Simulation summary

When the (100) surface of Gd2ZrO5 [Cmcm] is calculated with r2SCAN, the E_surf is 0.87 J/m^2.
As measured, P5N5Br10 (Pnma) has a density of 3.18 g/cm³ (single crystal, X-ray). When P5N5Br10 [P-1] is calculated with r2SCAN+rVV10, the energy above the hull (EAH) is 0.0 meV/atom, the atomization energy per atom is 3.23 eV atom⁻¹ and the density is 3.33 g/cm³.
When Hf3Ni2Cu [P4/mmm] is calculated with optB86b-vdW, the electronic density of states near the Fermi level (within about 0.2 eV) is 1.003 states/eV per atom.
When the LaAl0.25Lu0.75O3–La0.5Bi0.5Ga0.5Y0.5O3 heterointerface, strained to PbZr0.5Sn0.5O3 (001) is calculated with a dielectric-dependent hybrid + SOC (remark: this method failed a lab check: barrier for electrons), the conduction band offset ΔE_c (positive if lower in the first layer) is -2.214 eV.
When Ce2PoO2 [I4/mmm] is calculated with r2SCAN (remark: One compound that might be among its lowest competing phases, Ce5Po3 (structure by analogy, space group Pnma, with 32 atoms in its primitive cell), went uncalculated, so the energy above the hull may be too low), the energy above the hull (EAH) is 0.0 meV/atom.
We ran r2SCAN+rVV10 on CuAlP2S6 [P21] and found that its shear elastic modulus is 24 GPa and its Young's modulus E is 59 GPa.
When La4AgGa2 [R-3m] is calculated with r2SCAN, the EFG V_zz (Ag) is 1.27 ×10²¹ V/m², the EFG asymmetry parameter η at the Ag site is 0.00, the EFG V_zz (Ga) is 0.51 ×10²¹ V/m², the EFG asymmetry parameter η at the Ga site is 0.00, the unsigned quadrupole coupling constant (QCC) of Ga is 2.12 MHz and the maximum gallium nuclear quadrupole resonance (NQR) frequency is 1.06 MHz.
We ran r2SCAN+rVV10 on monoclinic MnSb2S4 and found that its specific heat capacity at constant volume c_V (T = 298 K) is 0.382 J g⁻¹ K⁻¹.
We ran r2SCAN+U on the (100) surface of TiV2O4 [Fd-3m] (ending in half a plane of V2O4 over Ti) and found that its offset of the empty surface band minimum below the bulk CBM is 0.20 eV and its tensile surface stress τ averaged over in-plane directions is -0.8 N/m.
When BiMn2Se4 [Cmcm] is calculated with r2SCAN, the calculated energy gap E_g in the insulating spin channel is 1.21 eV.
When Al2SiTe [I-42d] is calculated with HSE06, the ΔH_f is -0.22 eV atom⁻¹.
We ran r2SCAN on ordered ScSb0.2As0.8 [I4/m] and found that its elastic tensor component C11 is 180 GPa, its elastic tensor component C12 is 47.6 GPa, its elastic tensor component C13 is 33.0 GPa, its elastic tensor component C33 is 189 GPa, its elastic tensor component C44 is 42.5 GPa and its elastic tensor component C66 is 56.6 GPa.
We ran r2SCAN+rVV10 on NiAu2Sb6 [P-31m] and found that its L* (CIELAB colour) is 87, its a* value is 2, its b* coordinate in CIELAB colour space is 1 and its C*_ab is 3.
When Ca3LaPt2 [Pmc21] is calculated with r2SCAN, the Ca–Pt nearest-neighbor distance is 2.91 Å and the La–Pt nearest-neighbor distance is 3.01 Å.
When LaPdGe [P-6m2] is calculated with r2SCAN, the elastic tensor component C11 is 148 GPa, the elastic tensor component C12 is 95.0 GPa, the elastic tensor component C13 is 73.9 GPa, the elastic tensor component C33 is 71.8 GPa and the elastic tensor component C44 is 25.0 GPa.
When CdSiAsP [I212121] (at T = 600 K) is calculated with r2SCAN, the phononic part of the thermal conductivity is 3.9 W m-1 K-1, the lattice thermal conductivity κ_pure of isotopically pure material is 3.9 W m-1 K-1, the κ_L at 100 nm grain size is 1.8 W m-1 K-1, the lattice thermal diffusivity is 2.2 mm²/s, the volumetric heat capacity at constant volume is 1.78 MJ/(m³ K) and the heat-capacity-weighted mean anharmonic linewidth relative to frequency (%) is 2.3.
When Rb3TbY2S6 [C2/m] is calculated with r2SCAN+rVV10, the Y–S nearest-neighbor distance is 2.76 Å, the Tb–S nearest-neighbor distance is 2.77 Å and the Rb–S nearest-neighbor distance is 3.29 Å.
We ran r2SCAN on CuGa2O4 [I41/amd] and found that its m_e* (∥ ab) is 3.4 m_0 and its m_e* along c is 3.1 m_0.
Experimentally, LaPtSi (tI12, I41md) has a band gap of 0 eV (a metal, no gap). When LaPtSi [P213] is calculated with r2SCAN, the calculated VBM–CBM gap is 0.00 eV.
We ran HSE06 on F_O in amorphous O60Sr20Ti20 (averaged over sites) (remark: this method missed its lab check; a learned potential made the glass) and found that its vertical charge transition level above the VBM, charge 0 to +1 is 2.50 eV and its E_C − E_t, vertical transition 0 → +1 is 2.31 eV.
When MnTiF6 [Fm-3m] is calculated with PBEsol, the average volume per atom is 15.4 Å³ per atom.
We ran r2SCAN+rVV10 on CoSnSe3 [P21/m] and found that its average interband ε₂ between 800 and 2500 nm is 16.
We ran r2SCAN+U on MnAm2SbO7 [Imma] and found that its plasma frequency is 0.98 eV, its RMS Fermi velocity is 1.04 ×10⁵ m/s, its figure of merit ρ_0λ is 63.4 ×10⁻¹⁶ Ω m², its min. plasma freq. is 0.60 eV, its largest principal plasma frequency is 1.36 eV and its product of bulk resistivity and mean free path (ρ_0λ) along the optimal axis is 44.2 ×10⁻¹⁶ Ω m².
We ran r2SCAN and HSE06 on BaGeIrO6 [P312] and found that its elastic tensor component C11 is 213 GPa, its elastic tensor component C12 is 106 GPa, its elastic tensor component C13 is 59.4 GPa, its elastic tensor component C33 is 129 GPa, its elastic tensor component C44 is 36.5 GPa and its elastic tensor component C15 is -17.4 GPa.
When Ca2Pd6ZnB [R-3m] is calculated with r2SCAN, the real permittivity ε′ at 633 nm is -3.0 and the imaginary part of the relative permittivity at 633 nm is 28.
We ran PBEsol on ordered Ta0.5Nb1.5Ni [Fmm2] and found that its lowest ω_opt(Γ) (< 0 if imaginary) is 87.53 1/cm.
We ran r2SCAN+U on BaCaNiF7 [P21/c] and found that its ΔH_f is -3.29 eV atom⁻¹.
We ran r2SCAN+rVV10 on ordered Mg0.5Cd0.5Se [P3m1] (at T = 300 K) and found that its frequency at which the normalised accumulated lattice thermal conductivity for 100 nm crystallites reaches 50% is 56 1/cm and its frequency at which the normalised accumulated lattice thermal conductivity for 100 nm crystallites reaches 90% is 103 1/cm.
When ZnAlBS4 [I-4] is calculated with r2SCAN, the average volume per atom is 18.7 Å³ per atom.
When the 119Sn Mössbauer spectrum of Cu8In3Sn [R3m] is calculated with r2SCAN, the δ_IS (Sn, rel. to CaSnO3 or SnO2) is 2.00 mm/s and the Mössbauer quadrupole splitting of tin is 0.02 mm/s.
We ran r2SCAN with HSE06 band edges on MoNi4 on ZnO(000-1) (remark: this method failed its lab check) and found that its n-type barrier height is -0.19 eV and its p-type barrier height is 2.69 eV.
When AuInAg2 [P4/mmm] (using the AuInSn2 cell parameters) is calculated with N12, the calculated VBM–CBM gap is 0.00 eV.